monoclinic SrZnB2O5 (C2) by optB88-vdW -> electron effective mass m* 0.50 m_0